DFT results

When the 151Eu Mössbauer parameters of Au1 Eu1 (Pnma) is calculated with r²SCAN, the δ(Eu) relative to EuF3 is -6.8 mm/s, the Eu Mössbauer quadrupole coupling constant e²qQ is 7.91 mm/s, the EFG tensor eigenvalue V_zz for Eu is 6.29 ×10²¹ V/m² and the EFG asymmetry parameter η at the Eu site is 0.80.

When the 151Eu Mössbauer parameters of Cu9 Eu1 Mg2 (P63/mmc) is calculated with r²SCAN, the δ(Eu) relative to EuF3 is -5.0 mm/s, the Eu Mössbauer quadrupole coupling constant e²qQ is 7.36 mm/s, the EFG tensor eigenvalue V_zz for Eu is 5.86 ×10²¹ V/m² and the EFG asymmetry parameter η at the Eu site is 0.00.